Co2Cr3MnO8 (space group R-3m) by PBE+U (remark: another spin order may be lower) => magnetic moment per formula unit 7.0 μB
BeF6GdK (space group P21/m) by r2SCAN => magnetic moment per formula unit 7.00 μB
BeNi6V (space group P4/mmm) by r2SCAN => magnetic moment per formula unit 0.62 μB
CIN (space group R3m) by rev-vdW-DF2 => magnetic moment per formula unit 0.00 μB
monoclinic wolframite scandium orthoniobate by r2SCAN => magnetic moment per formula unit 0.00 μB
AlO3V (space group P63/mmc) by r2SCAN+rVV10 (remark: another spin order may be lower) => magnetic moment per formula unit 2.0 μB
rhombohedral lanthanum iron oxide (space group R-3c) by HSE06 => magnetic moment per formula unit 0.00 μB
B3As2P (space group Imm2) by r2SCAN => magnetic moment per formula unit 0.00 μB